Simulation summary

Crystal	Space group	Method	ΔHf [eV atom⁻¹]
SnMnCdCl₆	No. 163	r²SCAN+U+rVV10	-1.35
Au₂Sr₃Ge₄	No. 12	DFT-r2SCAN	-0.73